DFT results

crystal & space group & theory & remark & result \\
\hline
K$_2$IrTe$_3$O$_{12}$ & C2/m & r²SCAN & has imaginary modes; without LO-TO splitting & highest-frequency Γ mode without LO–TO splitting 804 1/cm \\
CsKLi$_2$TiSe$_4$ & P2 & MACE-MPA-0 (machine-learned potential) & - & mean atomic volume 30.9 A^3/atom \\
TiVMo$_6$ & P4/mmm & r²SCAN & - & average Bader charge of Ti 1.17 e; average Bader charge of V 0.73 e; average Bader charge of Mo -0.32 e \\
K3Pu2O5F2 & P-1 & r²SCAN+U & - & mean Bader atomic volume of potassium 19.5 Å³; mean Bader atomic volume of plutonium 15.5 Å³; mean Bader atomic volume of oxygen 15.6 Å³; mean Bader atomic volume of fluorine 18.2 Å³ \\